First-principles data

Ba2SiSb6 (C2/c) / r2SCAN / density: 5.47 g/cm³ / energy above competing phases: 56 meV/atom / cohesive energy: 3.23 eV/atom
intermetallic CaIn (Pm-3m) / r2SCAN / density: 4.55 g/cm³ / energy above competing phases: -38 meV/atom / cohesive energy: 2.83 eV/atom / states at Fermi level: 0.42 per eV per atom
barium palladium antimonide (BaPd5Sb2) (Immm) / r2SCAN / density: 9.06 g/cm³
intermetallic Sr2AuAg (P4/mmm) / r2SCAN / density: 6.986 g/cm³ / mean distance to the nearest neighbour: 3.314 Å / lattice constant a: 3.849 Å / lattice constant c: 7.702 Å / mean distance from the Au site to its 8 nearest neighbours: 3.294 Å
copper indium tin antimonide (Cu6In2SnSb) (Pmm2) / r2SCAN / density: 8.260 g/cm³ / mean distance to the nearest neighbour: 2.550 Å / lattice constant a: 4.341 Å / lattice constant b: 5.245 Å / lattice constant c: 7.517 Å / mean distance from the Cu site to its 11 nearest neighbours: 2.767 Å
Te54Se37Sb9 glass / r2SCAN+rVV10 (remark: a learned potential made the glass) / density: 5.37 g/cm³
intermetallic Sc5FePd4 (P4/mmm) / r2SCAN / density: 6.811 g/cm³ / mean distance to the nearest neighbour: 2.794 Å / lattice constant a: 3.222 Å / lattice constant c: 16.59 Å / mean distance from the Fe site to its 8 nearest neighbours: 2.714 Å
Ga5Al5BiSb7As2 (P1) / r2SCAN / density: 5.02 g/cm³ / energy above competing phases: 35 meV/atom / cohesive energy: 3.17 eV/atom